HSE06 + SOC gives electrons in BaAu2GeSeS3 [P1] a Seebeck coefficient (1e+18 cm⁻³ doping, 900 K) of -562 uV/K, a Seebeck coefficient (1e+19 cm⁻³ doping, 900 K) of -367 uV/K, a Seebeck coefficient (1e+20 cm⁻³ doping, 900 K) of -190 uV/K and a Seebeck coefficient (1e+21 cm⁻³ doping, 900 K) of -73 uV/K.

r2SCAN+rVV10 with HSE06 band edges predicts that a film of F-43m GaP (110) on C2/c Y2MoO6 (100), fit 2 has a ΔEv (film relative to the substrate) of 1.33 eV and a ΔEc (film relative to the substrate) of 0.209 eV.

r2SCAN+rVV10 and r2SCAN gives hexagonal LiTcO4·3H2O [P63mc] (remark: signs depend on the cell's orientation) a piezoelectric stress coefficient e15 of -0.02 C/m2, a piezoelectric stress coefficient e31 of 0.05 C/m2 and a piezoelectric stress coefficient e33 of 0.04 C/m2.

DFT-HSE06 predicts that hexagonal Rb4Na2PAs [P-6m2] (cell parameters taken from K4Na2PAs) has a computed VBM–CBM gap of 0.99 eV.

PET-MAD gives a (0001) slab of trigonal Be8Hf9Te8 [P-3m1] a non-dissociative CH4 adsorption energy for structures optimised and evaluated with a machine-learning interatomic potential of -0.42 eV.

DFT-HSE06 predicts that monoclinic Rb2LaPrO4 [P2/m] (remark: 4f levels left out) has a computed VBM–CBM gap of 4.69 eV.

DFT-r2SCAN gives cubic MgHfIrZn [F-43m] a CIELAB lightness of 67, a CIELAB a* (+ red, − green) of 4, a yellowness (b*) of -13 and a chroma in the CIE L*a*b* colour space of 14.

r2SCAN+rVV10 predicts that rhombohedral K4Ce3ThS8 [R-3m] has a modulus of the Ce atomic spin moment with SO coupling of 1.06 μB and a net spin magnetisation including spin-orbit coupling of 3.76 μB per formula unit.